{"compound": "Au1 K1", "space_group": "Fm-3m", "method": "DFT (r2SCAN)", "remark": "with spin-orbit coupling", "energy above the convex hull of competing phases [meV atom⁻¹]": 119}